Simulation summary

formula & space group & functional & remark & conventional cell volume [Å³] & number of atoms in the cell & volume per atom [Å³] \\
\hline
intermetallic Pd$_{6}$NiBi & P4/mmm & hybrid DFT (HSE06) & doubtful & 126.0 & 8 & 15.75 \\